{"compound": "lithium cuprate(100) slab", "space_group": "#12", "system": "outermost layer Li, subsurface O, from the bulk band edges", "method": "r2SCAN meta-GGA", "surface ionization energy [eV]": 4.36}
{"compound": "Pb2Si3O6(TeO3)2(110) slab", "space_group": "#198", "method": "r2SCAN meta-GGA", "surface ionization energy [eV]": 5.97}